Calculated properties

hexagonal BC7 (space group #194) / r2SCAN+D4 / calculated density 2.25 g/cm^3 / signed distance to the hull of all other phases (positive above) 175 meV atom⁻¹ / D(EF) 0.11 per eV per atom